Calculated properties

BaSr3Au2O (barium strontium gold oxide) (#71) | DFT (PBEsol) | unit cell volume (Z = 2): 408.2 Å³
chalcopyrite CuBS2 | r2SCAN meta-GGA | cell volume: 224.8 Å³ | number of formula units Z: 4
Mn3B (P21/m) | r2SCAN meta-GGA | unit cell volume: 92.48 Å³ | number of formula units Z: 2
Nb-Pt-In compound NbPt6In (#123) | r2SCAN meta-GGA | volume of the unit cell: 127.4 Å³ | number of formula units Z: 1 | volume per atom: 15.93 Å³
ordered Hg0.25Mg0.5Zn0.25Te (#25) | PET-OMat-S (machine-learned potential) | unit cell volume: 270.2 Å³ | number of atoms in the cell: 8
LuFeSi (lutetium iron silicide) (#129) | r2SCAN meta-GGA | cell volume V: 98.91 Å³ | number of formula units Z: 2
LaYO3 (lanthanum yttrium oxide) (#156) | SevenNet-l3i5 (machine-learned potential) | unit cell volume (5 atoms): 76.53 Å³ | volume per atom: 15.31 Å³
Hf3Sn3N8 (hafnium tin nitride) (#166) | PET-OMat-S (machine-learned potential) | unit cell volume (hexagonal axes, 42 atoms): 569.3 Å³
In5NAs4 (#8) | GFN1-xTB (tight binding) | unit cell volume (Z = 2): 498.1 Å³
LaNi4F12 (Im-3) | r2SCAN meta-GGA | cell volume (34 atoms): 445.4 Å³ | volume per atom: 13.10 Å³
La2NAs (P4/nmm) | optPBE-vdW | unit cell volume (Z = 2): 202.4 Å³
BaRuNiO6 (P312) | DFT (PBEsol) | unit cell volume (Z = 1): 122.8 Å³ | volume per atom: 13.65 Å³